Simulation summary

formula  space group  theory  remark  result
31.6SiO2–29.4SrO–13Al2O3–26ZrO2 glass (mol%)  -  r²SCAN+rVV10  a learned potential made the glass  vibrational entropy at 300 K 2.20 k_B per atom; zero-point energy 80.2 meV/atom
Sn4Al3AgBa2  P-4m2  r2SCAN meta-GGA  -  energy above hull 41 meV/atom; cohesive energy 3.46 eV/atom; states at Fermi level 0.31 per eV per atom; unenhanced Sommerfeld coefficient 7.2 mJ/(mol K²); density 5.73 g/cm³; formation energy with spin-orbit coupling -0.386 eV/atom
PdSr2Si3  Fmmm  r2SCAN meta-GGA  -  energy above hull 0.0 meV/atom; cohesive energy 4.32 eV/atom; states at Fermi level 0.35 per eV per atom; unenhanced Sommerfeld coefficient 4.98 mJ/(mol K²); density 4.38 g/cm³
Heusler Ni2NbGa  Fm-3m  r2SCAN meta-GGA  -  vibrational entropy (50 K) 17.6 J/(mol K); vibrational entropy (100 K) 52.4 J/(mol K); vibrational entropy (200 K) 108.4 J/(mol K); vibrational entropy (298 K) 145.2 J/(mol K); vibrational entropy (600 K) 213.2 J/(mol K); vibrational entropy (1000 K) 263.6 J/(mol K)
Ti2FeIr2PtAl2  P-4m2  PBEsol+DMFT  -  electronic heat capacity coefficient γ 10.648 mJ/(mol K²)
Bi2Ge2Te5  R3m  r²SCAN+rVV10  -  isochoric heat capacity (50 K) 129.6 J/(mol K); isochoric heat capacity (100 K) 190.8 J/(mol K); isochoric heat capacity (200 K) 215.1 J/(mol K); isochoric heat capacity (298 K) 220.5 J/(mol K); isochoric heat capacity (600 K) 223.2 J/(mol K); isochoric heat capacity (1000 K) 224.1 J/(mol K)
PtPdRb4As2  C2/m  r²SCAN+rVV10  -  energy above hull 0.0 meV/atom; cohesive energy 2.99 eV/atom; states at Fermi level 0.24 per eV per atom; unenhanced Sommerfeld coefficient 4.56 mJ/(mol K²); density 5.55 g/cm³; formation energy with spin-orbit coupling -0.481 eV/atom
Cu19Ge16  P1  r2SCAN meta-GGA  -  energy above hull 112 meV/atom; cohesive energy 3.78 eV/atom; states at Fermi level 0.35 per eV per atom; unenhanced Sommerfeld coefficient 29.4 mJ/(mol K²); density 7.59 g/cm³
YCm4N5  I4/m  r2SCAN meta-GGA  -  energy above hull 8 meV/atom; cohesive energy 5.96 eV/atom; states at Fermi level 0.08 per eV per atom; unenhanced Sommerfeld coefficient 0.23 ×10⁻⁴ k_B/K per atom; density 12.13 g/cm³; net moment 27.99 μB per formula unit
Al6PAs4Sb  Pmm2  PET-OMAD-S (machine-learned potential)  -  lowest optical phonon at the zone centre (negative if imaginary) 53.90 cm⁻¹; mean linear thermal expansion coefficient at 300 K 2.880 10⁻⁶/K; mean Grüneisen parameter at 300 K 0.367; heat capacity at constant pressure at 300 K 264.8 J/(mol K); entropy at 298.15 K 346.7 J/(mol K)
Ba4GeP  I41/amd  r2SCAN meta-GGA  -  energy above hull 9 meV/atom; cohesive energy 3.40 eV/atom; states at Fermi level 0.24 per eV per atom; unenhanced Sommerfeld coefficient 3.30 mJ/(mol K²); density 4.48 g/cm³
MoNb2Sc  Immm  PBEsol+DMFT  -  electronic heat capacity coefficient γ 15.080 mJ/(mol K²)
CrEuPoO6  P-31c  r2SCAN meta-GGA  -  energy above hull 178 meV/atom; cohesive energy 4.70 eV/atom; states at Fermi level 0.29 per eV per atom; unenhanced Sommerfeld coefficient 6.12 mJ/(mol K²); density 6.99 g/cm³; formation energy with spin-orbit coupling -1.857 eV/atom
MgInBi  Pnma  r²SCAN+rVV10  -  energy above hull 59 meV/atom; cohesive energy 2.46 eV/atom; states at Fermi level 0.19 per eV per atom; unenhanced Sommerfeld coefficient 1.32 mJ/(mol K²); density 6.87 g/cm³; formation energy with spin-orbit coupling -0.098 eV/atom
CsNbO3 (cesium niobate)  P21/c  r2SCAN meta-GGA  -  isochoric heat capacity (50 K) 30.0 J/(mol K); isochoric heat capacity (100 K) 54.5 J/(mol K); isochoric heat capacity (200 K) 84.0 J/(mol K); isochoric heat capacity (298 K) 99.5 J/(mol K); isochoric heat capacity (600 K) 116.5 J/(mol K); isochoric heat capacity (1000 K) 121.5 J/(mol K)
La4Sb3  I-43d  r²SCAN+rVV10  -  vibrational entropy (50 K) 56.7 J/(mol K); vibrational entropy (100 K) 143.5 J/(mol K); vibrational entropy (200 K) 253.4 J/(mol K); vibrational entropy (298 K) 321.3 J/(mol K); vibrational entropy (600 K) 441.7 J/(mol K); vibrational entropy (1000 K) 530.6 J/(mol K)